Q: What does DFT-r2SCAN give for In₄GaPAs₄ [R3m] ((0001) plane strained biaxially by +4.5%)?
A: The strain energy per atom is 39.88 meV/atom and the mean biaxial stress (tension positive) is 4.936 GPa.

Task: estimate the MEAM (force field) result for Co₃Ni [R3̄m] ((0001) biaxial strain, ε∥ = +3%, ε⊥ = 0).
Answer: strain energy per atom 26.76 meV/atom and mean biaxial stress (tension positive) 11.99 GPa

Task: estimate the DFT-r2SCAN result for In4GaP3Sb2 [R3m] (+0.8% biaxial strain in the (11-20) plane).
Answer: strain energy per atom 1.145 meV/atom and mean biaxial stress (tension positive) 0.852 GPa

Task: estimate the PET-OMat-S (machine-learned potential) result for Fe₃Pd₂Ni [Imma] ((001) plane strained biaxially by +0.8%).
Answer: strain energy per atom 1.023 meV/atom and mean biaxial stress (tension positive) 1.543 GPa

Q: What does MACE-MPA-0 (machine-learned potential) give for Fe₃CoPtNi₇ [Pmmm] ((001) biaxial strain, ε∥ = +1%, ε⊥ = 0)?
A: The strain energy per atom is 3.199 meV/atom and the mean biaxial stress (tension positive) is 4.276 GPa.

Q: What does DFT (LDA) give for CsTiO₆Cl [P312] ((0001) biaxial strain, ε∥ = +2.4%, ε⊥ = 0)?
A: The strain energy per atom is 12.73 meV/atom and the mean biaxial stress (tension positive) is 6.001 GPa.

Task: estimate the SOGGA result for Cd₂Zn₃Te₅ [I4̄m2] (shear strain of +3.6% between the [100] and [001] directions).
Answer: strain energy per atom 3.051 meV/atom and τ_shear 0.904 GPa

Task: estimate the MACE-MPA-0+D3(BJ) (machine-learned potential) result for TiSi₂C₃ [I4̄m2] (-0.75% strain applied along the [001] axis).
Answer: strain energy per atom 0.245 meV/atom and uniaxial stress (tension positive) -0.956 GPa

Task: estimate the PET-MAD-S 1.6 (machine-learned potential) result for Pb₇S₅Se₂ [C2/m] ((001) plane strained biaxially by -1.5%).
Answer: strain energy per atom 3.235 meV/atom and mean biaxial stress (tension positive) -1.263 GPa

Task: estimate the DFT-PBEsol result for InAl₃BAs₅ [R3m] (shear strain of +1.5% between the [112̄0] and [11̄00] directions) (remark: doubtful: the k-mesh, or the interpolation on it, may be too coarse).
Answer: strain energy per atom 0.367 meV/atom and τ_shear 0.450 GPa

Task: estimate the optB88-vdW result for Sn4SSeTe2 [R3m] (+1.2% biaxial strain in the (11-20) plane).
Answer: strain energy per atom 1.606 meV/atom and mean biaxial stress (tension positive) 0.658 GPa

Task: estimate the r2SCAN+rVV10 result for 2H-WTe₂ ((0001) plane strained biaxially by +0.8%).
Answer: strain energy per atom 1.629 meV/atom and mean biaxial stress (tension positive) 1.255 GPa